Simulation summary

Compound  Symmetry  System  observed  Theory  Result
SrGa<sub>2</sub>O<sub>4</sub>  No. 4  -  -  r2SCAN  electron Fröhlich coupling constant 2.24; binding energy of the electron polaron 116 meV; electron polaron mass 0.58 mₑ; Fröhlich coupling constant α for holes 6.55; effective longitudinal optical phonon frequency 50 meV
AmWO4  C2/c  -  -  r2SCAN+U  E<sub>form</sub> -2.70 eV per atom
Sc2S3  Fddd  Mo substituting for Sc (site 1 of 2), 1 in 16  undoped Sc2S3 (Fddd): band gap 2.8 eV  HSE06  calculated largest gap near E<sub>F</sub> 1.557 eV; calculated electronic gap between occupied and empty levels 1.557 eV; net spin magnetic moment per cell 3 μ_B; maximum local spin moment 2.171 μ_B
CaMnO(BO3)  Pnma  -  -  HSE06  calculated smallest direct gap 3.55 eV